Calculated properties

| crystal | symmetry | case | theory | remark | result |
|---|---|---|---|---|---|
| LaCr4Al8 | No. 139 | - | DFT (r2SCAN) | - | formation energy from the elements -0.29 eV/atom |
| 1L-MoSSe (Se side down) contacted by Au(110) | - | - | r2SCAN+rVV10 with HSE06 band edges | this method failed a lab check: a barrier's change between two contacts, against spectra | barrier height Φ_Bn 0.740 eV; barrier height Φ_Bp 1.21 eV |
| CaAl2Si2-type BaMg2As2 | - | missing Mg atom | r2SCAN+rVV10 with HSE06 band edges | - | E_ZPL (electron capture, initial charge -1) 0.99 eV; relaxation energy E_rel (electron capture, initial charge -1) 0.27 eV; mean phonon energy ħω for electron capture at q = -1 25 meV; S (Huang–Rhys, lower bound) for e⁻ capture at q = -1 10.8; classical ΔE_b for nonradiative electron capture at charge -1 0.49 eV; PL band maximum ħω_max for radiative capture of a CBM electron in charge state -1 0.72 eV |
| C9H7Br2NO2 | No. 9 | - | hybrid DFT (HSE06) | - | theoretical E_g^dir 4.39 eV; theoretical band gap in the presence of spin-orbit coupling 4.38 eV |
| TaBiO5 | P4/n | - | MACE-MPA-0 (machine-learned potential) | - | minimum optical phonon frequency ω_min at the Γ point (imaginary modes negative) -38.00 1/cm |
| rutile GeO2 | P42/mnm | +1% uniaxial strain along [110] | rigid-ion Morse (force field) | - | total energy per atom referenced to zero strain 1.244 meV/atom; uniaxial tensile stress (negative in compression) 4.187 GPa |
| ordered Zr1.5Ti0.5NbGe2 | No. 38 | - | PET-MAD-S 1.6 (machine-learned potential) | - | bulk modulus K 125 GPa |
| LiInSe2 | No. 141 | - | r2SCAN+rVV10 | - | formation energy from the elements -0.95 eV/atom |
| La2Ru2Zn | No. 71 | - | DFT (r2SCAN) | elastically unstable | ρ 8.47 g cm⁻³ |
| Ca3PbSe4 | No. 47 | - | G0W0 from r2SCAN | - | one-shot GW band gap 2.89 eV |
| ScZrN2 | No. 123 | - | DFT (r2SCAN) | - | daylight transmittance of a 10 nm film 91 %; width of the photon-energy range with hyperbolic dispersion 0.00 eV; mean imaginary dielectric constant ε₂ due to interband transitions at wavelengths of 800 to 2500 nm 0.74 |
| RbNb3O8 | Pmmn | - | hybrid DFT (HSE06) | - | theoretical band gap 4.09 eV |